First-principles data

With r2SCAN meta-GGA, we obtain for orthorhombic AuCa4N2 in Cmcm, orthorhombic an unscreened Drude plasma energy of 2.83 eV, a minimum unscreened plasma energy over polarizations of 1.08 eV, a lowest plasmon energy of 9.82 eV, an interband transition threshold of 0.81 eV, a solar absorptance of an opaque sample of 65 % and a daylight transmittance of a 10 nm film of 48 %.